Calculated properties

sodium indium selenide NaInSe2 [R-3m] by HSE06 + spin-orbit coupling → Seebeck coefficient along a at zero doping and T = 900 K -417 μV/K, c-axis Seebeck coefficient αc (undoped, T = 900 K) -930 μV/K
YRh2Sn intermetallic [I4/mmm] by HSE06 → formation energy -1.02 eV per atom
BaIr2Sn2 intermetallic [P4/nmm] by r²SCAN → imaginary part of the dielectric constant due to interband transitions at 3 eV 8.6, imaginary part of the dielectric constant due to interband transitions at 5 eV 6.6
a-MgO–Al2O3–HfO2 (47.9 mol% MgO, 22.7 mol% Al2O3, 29.4 mol% HfO2) by r2SCAN+rVV10 (remark: a learned potential made the glass) → dens. 5.091 g/cc, elastic modulus 142.178 GPa, average number of nearest neighbors per cation 5.127, mean bond length 1.978 Å, formation energy per atom (E_form) -3.262 eV per atom
titanium iridium phosphide TiIrP [Pnma], (001) surface plane, Ir termination above P by r²SCAN → displacement of surface iridium atoms away from the middle of the slab -0.22 Å
Pr2Sm2O4Se3 [Amm2] by r²SCAN → shortest Sm–O distance 2.27 Å, shortest Pr–O distance 2.38 Å, nearest-neighbour spacing d(Se–Se) 2.46 Å
Ba3MoN4 [Pbca] by B3LYP → cell volume per atom 22.6 Å^3/atom
BaCaSn [Pnma] by r2SCAN+rVV10 → crystallographic density Dx 4.36 g/cc, decomposition energy (negative if stable) -58 meV atom⁻¹, energy of cohesion 3.46 eV per atom
sodium lanthanum osmium hydride NaLaOsH6 [F-43m] by HLE16 (remark: doubtful) → orientationally averaged electronic relative permittivity εr,∞ 6.744, static refractive index n(0) averaged over directions 2.597
gadolinium zinc titanium oxide Gd2ZnTiO6 [P21/c] by r²SCAN → mean Bader atomic volume of gadolinium 14.0 Å^3, mean Bader atomic volume of zinc 8.5 Å^3, mean Bader atomic volume of titanium 6.7 Å^3, mean Bader atomic volume of oxygen 12.2 Å^3
Ge7SSe2Te4 [Cm] by HSE06 → calculated maximum bandgap in the neighbourhood of the Fermi energy 0.700 eV, calculated E_gap (HOMO-LUMO) 0.700 eV
rubidium magnesium zinc arsenide RbMg2Zn2As3 [P-4m2] by r²SCAN → calculated bandgap 1.27 eV